Nb$_{2}$PtS$_{4}$Se$_{2}$ in C2/m by r2SCAN+D3(BJ) -> density of states within about 0.4 eV of the Fermi level 0.155 states/eV per atom, shear modulus (Hill average) 26.56 GPa, Young's modulus (Hill average) 66.89 GPa, Poisson's ratio (Hill average) 0.259
Li$_{5}$CuO$_{4}$ (lithium copper oxide) in C2/m, (100) face, 6.7-Å-thick slab by r2SCAN -> surface ionization energy 5.69 eV
FeTc$_{3}$O$_{12}$ (iron technetium oxide) in R3c by r2SCAN -> energy above hull 0.0 meV/atom, cohesive energy 5.06 eV/atom, density 3.13 g/cm³
Na3Cd2SbO6 in C2/m by r2SCAN -> elastic constant (C46) -6.8 GPa
Rb$_{4}$MgP$_{2}$ (rubidium magnesium phosphide) in R-3m by HSEsol -> lowest optical phonon at the zone centre (negative if imaginary) 38.41 cm⁻¹
Ag$_{2}$PdCr$_{2}$O$_{6}$ (silver palladium chromium oxide) in C2/m by r2SCAN+U -> gap slope with pressure -3.9 meV/GPa, computed gap slope with log volume 0.47 eV, computed least direct gap slope with log volume -1.28 eV, log moment slope with log volume 0.18, hydrostatic bulk modulus 121 GPa
InGeP in R3m by r2SCAN -> mean distance to the nearest neighbour 2.647 Å, lattice constant a 3.616 Å, lattice constant c 18.38 Å
silver hexafluorotantalate (AgTaF$_{6}$) in R-3, conduction electrons by r2SCAN + SOC (remark: The electrons are so heavy that they may hop rather than move in bands, which the calculation assumes) -> highest power factor over relaxation time (300 K) 9.7 ×10¹⁰ W/(m K² s), highest power factor over relaxation time (600 K) 8.8 ×10¹⁰ W/(m K² s), highest power factor over relaxation time (900 K) 6.9 ×10¹⁰ W/(m K² s)
Sr$_{2}$ScPt$_{4}$Al$_{3}$ intermetallic in P-4m2 by r2SCAN -> resistivity times mean free path along worst axis 45.2 ×10⁻¹⁶ Ω m²
BaAlH$_{5}$ (barium aluminum hydride) in Pna2$_{1}$ by r2SCAN (remark: signs depend on the cell's orientation) -> piezoelectric strain coefficient (d15) -9.8 pC/N, piezoelectric strain coefficient (d24) -1.6 pC/N, piezoelectric strain coefficient (d31) 4.8 pC/N, piezoelectric strain coefficient (d32) 8.8 pC/N, piezoelectric strain coefficient (d33) -17.4 pC/N
O2BrF in Cc by HSE06+D3 -> computed smallest direct gap 4.574 eV
HgPb3Se3Te in R3m, at 8 GPa by optPBE-vdW -> lowest optical phonon at the zone centre (negative if imaginary) 27.15 cm⁻¹
BiB2O4(OH) in P31 by r2SCAN shifted to the HSE06 gap -> refractive index at long wavelengths 1.95, electronic permittivity 3.79, refractive index at 589 nm 1.98, birefringence at long wavelengths 0.016, birefringence at 589 nm 0.018, Abbe number 36
ordered Sn$_{0.75}$Ge$_{0.25}$O$_{2}$ in Pmmm, ε$_{biax}$ = -1% in the (010) plane by LDA -> hole mass (harmonic mean over directions) 1.579 m_e
marcasite-type ruthenium diphosphide by PBE+D3 -> formation energy -0.70 eV per atom
AcTe$_{2}$ (actinium telluride) in P4/nmm by r2SCAN+rVV10 -> volume 34.5 Å³ per atom
CaGdNi$_{2}$Al$_{4}$ intermetallic in Amm2 by r2SCAN -> plasma frequency 3.94 eV, rms Fermi velocity 4.75 ×10⁵ m/s, resistivity times mean free path 16.4 ×10⁻¹⁶ Ω m², lowest plasma frequency 3.54 eV, highest plasma frequency 4.57 eV, resistivity times mean free path along best axis 12.8 ×10⁻¹⁶ Ω m²
La$_{2}$Co$_{9}$Al intermetallic in Cmmm by r2SCAN + SOC -> orbital moments (spins along a, La) -0.010 μB
BaMoO4 in C2/m by r2SCAN shifted to the HSE06 gap -> refractive index at 589 nm (along b) 1.86, refractive index at 589 nm (along a) 1.87, refractive index at 589 nm (perpendicular to the ab plane) 1.93
AmI$_{5}$ (americium iodide) in Cm by r2SCAN+rVV10 -> formation energy -0.86 eV per atom
ordered In$_{0.125}$Ga$_{0.875}$N in Cm, Ga vacancy (VGa), at (0.09, 0, 0.67), Wyckoff 2a by r2SCAN with HSE06 band edges (remark: further charges may be stable) -> emission width at 300 K (hole capture at charge 0) 0.53 eV
TaCu$_{2}$ intermetallic in P6/mmm by PET-OMat-S (machine-learned potential) -> lowest optical phonon at the zone centre (negative if imaginary) 106.9 cm⁻¹
tetragonal FePt(001) grown on monoclinic As$_{2}$Te$_{3}$(201) by r2SCAN+rVV10 -> shortest distance across 2.33 Å, interface dipole -0.0552 eV
tetragonal HfTiRhAu3 in P4mm by BLYP -> density of states within about 0.2 eV of the Fermi level 0.826 states/eV per atom